Simulation summary

Within sX-LDA, RuAlCl6 [R-3m] (remark: not the ground state) is found to have a magnetic moment per atom of 0.0 μB/atom.